Crystal	Space group	Method	Result
Ga4 Ni1 Pt3 Sr2	P-4m2	r2SCAN	Ga 4p electron count per atom (filled states) 2.3; occupied Ga 4p band center relative to the Fermi level -3.21 eV
Fe2 O8 V3	Cmc2_1	r2SCAN+U	Fe 3d electron count per atom (filled states) 5.7; band center ε_3d − E_VBM of occupied Fe states -7.02 eV; V 3d electron count per atom (filled states) 3.1; band center ε_3d − E_VBM of occupied V states -3.10 eV; O 2p electron count per atom (filled states) 5.0; band center ε_2p − E_VBM of occupied O states -4.57 eV
Au7 Pt5 Sr1	Imm2	r2SCAN	Pt 5d electron count per atom (filled states) 9.1; occupied Pt 5d band center relative to the Fermi level -2.92 eV; Au 5d electron count per atom (filled states) 9.7; occupied Au 5d band center relative to the Fermi level -4.09 eV
Cu6 Ni1 Rh1	P4/mmm	r2SCAN	Ni 3d electron count per atom (filled states) 9.0; occupied Ni 3d band center relative to the Fermi level -1.24 eV; Rh 4d electron count per atom (filled states) 8.7; occupied Rh 4d band center relative to the Fermi level -2.16 eV; Cu 3d electron count per atom (filled states) 9.8; occupied Cu 3d band center relative to the Fermi level -2.74 eV
LaNiSi	P63/mmc	r2SCAN	La 5d electron count per atom (filled states) 2.2; occupied La 5d band center relative to the Fermi level -2.27 eV; La 4f electron count per atom (filled states) 0.2; occupied La 4f band center relative to the Fermi level -1.48 eV; Ni 3d electron count per atom (filled states) 8.9; occupied Ni 3d band center relative to the Fermi level -1.85 eV
Pb2P3O10	Cm	r2SCAN	Pb 6s electron count per atom (filled states) 1.8; occupied Pb 6s band center relative to the Fermi level -4.89 eV; Pb 6p electron count per atom (filled states) 0.8; occupied Pb 6p band center relative to the Fermi level -3.99 eV; P 3p electron count per atom (filled states) 1.1; occupied P 3p band center relative to the Fermi level -5.58 eV
As4 Ca3 Si1	Pnma	r2SCAN	Si 3p electron count per atom (filled states) 2.6; As 4s electron count per atom (filled states) 1.7; band center ε_4s − E_VBM of occupied As states -10.31 eV; As 4p electron count per atom (filled states) 4.2; band center ε_4p − E_VBM of occupied As states -2.28 eV
Cd1 Ge1 In2 N4	I-42m	r2SCAN	Ge 4s electron count per atom (filled states) 0.9; band center ε_4s − E_VBM of occupied Ge states -10.20 eV; Ge 4p electron count per atom (filled states) 1.2; band center ε_4p − E_VBM of occupied Ge states -3.74 eV; N 2p electron count per atom (filled states) 4.3; band center ε_2p − E_VBM of occupied N states -2.43 eV
La4RuZn	C2/c	r2SCAN	La 5d electron count per atom (filled states) 2.3; occupied La 5d band center relative to the Fermi level -1.44 eV; La 4f electron count per atom (filled states) 0.2; occupied La 4f band center relative to the Fermi level -1.55 eV; Ru 4d electron count per atom (filled states) 7.3; occupied Ru 4d band center relative to the Fermi level -2.36 eV
PbTeO3	C2/c	r2SCAN	Pb 6s electron count per atom (filled states) 1.9; band center ε_6s − E_VBM of occupied Pb states -5.23 eV; Pb 6p electron count per atom (filled states) 1.0; band center ε_6p − E_VBM of occupied Pb states -2.79 eV; Te 5s electron count per atom (filled states) 1.3; band center ε_5s − E_VBM of occupied Te states -8.12 eV
YSc6Se8	Fm-3m	r2SCAN	Y 4d electron count per atom (filled states) 2.1; Sc 3d electron count per atom (filled states) 1.9; occupied Sc 3d band center relative to the Fermi level -3.41 eV; Se 4p electron count per atom (filled states) 4.7; occupied Se 4p band center relative to the Fermi level -4.75 eV
Ag9 Ca3 La2	C222	r2SCAN	La 5d electron count per atom (filled states) 2.4; occupied La 5d band center relative to the Fermi level -1.95 eV; La 4f electron count per atom (filled states) 0.1; occupied La 4f band center relative to the Fermi level -1.61 eV; Ag 4d electron count per atom (filled states) 9.8; occupied Ag 4d band center relative to the Fermi level -5.05 eV
Mn1 Te3 Zr1	P2_1/m	r2SCAN+rVV10	Mn 3d electron count per atom (filled states) 5.4; band center ε_3d − E_VBM of occupied Mn states -3.52 eV; Zr 4d electron count per atom (filled states) 2.9; band center ε_4d − E_VBM of occupied Zr states -2.56 eV; Te 5s electron count per atom (filled states) 1.8; band center ε_5s − E_VBM of occupied Te states -11.37 eV
Zr3Ni6Si5	Pmmn	r2SCAN	Zr 4d electron count per atom (filled states) 3.2; occupied Zr 4d band center relative to the Fermi level -2.87 eV; Ni 3d electron count per atom (filled states) 8.9; occupied Ni 3d band center relative to the Fermi level -2.43 eV; Si 3p electron count per atom (filled states) 3.1; occupied Si 3p band center relative to the Fermi level -3.97 eV
As2 Ca1 O7 V1	P2_1/c	r2SCAN+U	O 2p electron count per atom (filled states) 5.0; band center ε_2p − E_VBM of occupied O states -3.85 eV
Ag2 H1 O9 P3	P-1	r2SCAN	O 2p electron count per atom (filled states) 4.9; band center ε_2p − E_VBM of occupied O states -4.34 eV
Ag2 Br2 Cs1 I1	P2_1/m	r2SCAN+rVV10	Cs 5p electron count per atom (filled states) 6.0; band center ε_5p − E_VBM of occupied Cs states -7.25 eV; Ag 4d electron count per atom (filled states) 9.9; band center ε_4d − E_VBM of occupied Ag states -2.81 eV; I 5p electron count per atom (filled states) 5.4; band center ε_5p − E_VBM of occupied I states -2.14 eV
Ga2 La1 Ni3	P6/mmm	r2SCAN	La 5d electron count per atom (filled states) 2.3; occupied La 5d band center relative to the Fermi level -3.18 eV; La 4f electron count per atom (filled states) 0.2; occupied La 4f band center relative to the Fermi level -2.12 eV; Ni 3d electron count per atom (filled states) 8.9; occupied Ni 3d band center relative to the Fermi level -2.17 eV
As1 Bi1 Ca2 O6	Cmc2_1	r2SCAN	As 4p electron count per atom (filled states) 1.2; band center ε_4p − E_VBM of occupied As states -5.01 eV; O 2p electron count per atom (filled states) 5.1; band center ε_2p − E_VBM of occupied O states -2.46 eV
C10H9BrO5	P-1	r2SCAN+rVV10	Br 4p electron count per atom (filled states) 5.0; band center ε_4p − E_VBM of occupied Br states -2.86 eV
ZnVO(SeO3)2	P21/c	r2SCAN+U	Zn 3d electron count per atom (filled states) 9.9; band center ε_3d − E_VBM of occupied Zn states -5.39 eV; V 3d electron count per atom (filled states) 3.0; band center ε_3d − E_VBM of occupied V states -3.18 eV; Se 4p electron count per atom (filled states) 2.0; band center ε_4p − E_VBM of occupied Se states -5.89 eV
ScPd9Cu2	P4/mmm	r2SCAN	Sc 3d electron count per atom (filled states) 1.7; occupied Sc 3d band center relative to the Fermi level -2.74 eV; Pd 4d electron count per atom (filled states) 9.3; occupied Pd 4d band center relative to the Fermi level -2.70 eV; Cu 3d electron count per atom (filled states) 9.8; occupied Cu 3d band center relative to the Fermi level -2.11 eV
Ca1 Ge1 Pt1 Zn2	Imm2	r2SCAN	Ge 4p electron count per atom (filled states) 3.8; occupied Ge 4p band center relative to the Fermi level -3.18 eV
P2 S3	Pmn2_1	r2SCAN+rVV10	P 3p electron count per atom (filled states) 2.9; S 3p electron count per atom (filled states) 4.3; band center ε_3p − E_VBM of occupied S states -2.87 eV
O6 Rb1 Sb1 W1	Ima2	r2SCAN	Sb 5p electron count per atom (filled states) 1.0; band center ε_5p − E_VBM of occupied Sb states -4.73 eV; O 2p electron count per atom (filled states) 5.0; band center ε_2p − E_VBM of occupied O states -2.26 eV
Br6 Sb1 Tl3	P2_1/c	r2SCAN+rVV10	Br 4p electron count per atom (filled states) 5.3; band center ε_4p − E_VBM of occupied Br states -2.46 eV
Cs3RbK2I6	C2/m	r2SCAN+rVV10	Cs 5p electron count per atom (filled states) 6.0; band center ε_5p − E_VBM of occupied Cs states -6.92 eV; Rb 4p electron count per atom (filled states) 6.0; band center ε_4p − E_VBM of occupied Rb states -9.33 eV; K 3p electron count per atom (filled states) 6.0; band center ε_3p − E_VBM of occupied K states -12.25 eV
YIrIn2	Cmcm	r2SCAN	Y 4d electron count per atom (filled states) 2.0; occupied Y 4d band center relative to the Fermi level -2.59 eV; Ir 5d electron count per atom (filled states) 8.2; occupied Ir 5d band center relative to the Fermi level -2.44 eV; In 5s electron count per atom (filled states) 1.1; occupied In 5s band center relative to the Fermi level -6.16 eV
C9H5ClCrO3	P2_12_12_1	r2SCAN+rVV10	Cr 3d electron count per atom (filled states) 5.3; band center ε_3d − E_VBM of occupied Cr states -1.49 eV; H 1s electron count per atom (filled states) 0.7; band center ε_1s − E_VBM of occupied H states -6.94 eV; C 2p electron count per atom (filled states) 2.6; band center ε_2p − E_VBM of occupied C states -5.87 eV
La1 O6 Pb2 Sb1	R-3	r2SCAN	La 4f electron count per atom (filled states) 0.3; band center ε_4f − E_VBM of occupied La states -1.75 eV; Sb 5s electron count per atom (filled states) 0.7; band center ε_5s − E_VBM of occupied Sb states -7.52 eV; Sb 5p electron count per atom (filled states) 1.1; band center ε_5p − E_VBM of occupied Sb states -4.22 eV
Cr2 V3 W1	P4/mmm	r2SCAN	V 3d electron count per atom (filled states) 3.9; occupied V 3d band center relative to the Fermi level -1.57 eV; W 5d electron count per atom (filled states) 5.1; occupied W 5d band center relative to the Fermi level -2.28 eV; Cr 3d electron count per atom (filled states) 5.2; occupied Cr 3d band center relative to the Fermi level -1.59 eV
Ac2 Li1 S6 Ta1	R-3	r2SCAN	Ac 6d electron count per atom (filled states) 1.7; Ac 5f electron count per atom (filled states) 0.4; band center ε_5f − E_VBM of occupied Ac states -2.59 eV; Ta 5d electron count per atom (filled states) 3.4; S 3p electron count per atom (filled states) 4.7; band center ε_3p − E_VBM of occupied S states -2.54 eV